According to r2SCAN+rVV10, the (100) face of altaite (lead telluride) (PbTe-terminated, with PbTe beneath) has a tensile surface stress averaged over directions of 0.1 N/m.

According to r2SCAN+rVV10, the (110) face of monoclinic Ge2SiS4 [P2_1/c, no. 14] (GeS-terminated, with S beneath) has a tensile surface stress averaged over directions of 0.0 N/m.

According to r2SCAN meta-GGA, the (110) face of tetragonal Hf5Si4 [P4_12_12, no. 92] (terminated by half a plane of Hf, with 2 Si beneath) has a tensile surface stress averaged over directions of 1.8 N/m.

According to r2SCAN+U, the (111) face of orthorhombic TaFeBa4O8 [Cmmm, no. 65] (O-terminated, with 2 Ba beneath) has a tensile surface stress averaged over directions of 1.0 N/m.

At the r2SCAN meta-GGA level, the (111) face of tetragonal Rh2MnSc [P4/mmm, no. 123] (Rh2MnSc-terminated, with Rh2MnSc beneath) shows a tensile surface stress averaged over directions of 1.5 N/m.

At the r2SCAN meta-GGA level, the (110) face of cubic InCu4Gd [F-43m, no. 216] (terminated by half a plane of Cu, with GdCu2In beneath) shows a tensile surface stress averaged over directions of 1.4 N/m.

According to r2SCAN+rVV10, the (0001) face of hexagonal Ba5Sb3 [P6_3/mcm, no. 193] (terminated by half a plane of Ba, with Ba3Sb3 beneath) has a tensile surface stress averaged over directions of 0.0 N/m.

At the r2SCAN meta-GGA level, the (001) face of CrB-type NiPr (NiPr-terminated, with NiPr beneath) shows a tensile surface stress averaged over directions of 0.8 N/m.